Computed values

CoSmSb₃ (space group Pbcm) by r²SCAN -> unit cell volume (40 atoms) 931.6 Å³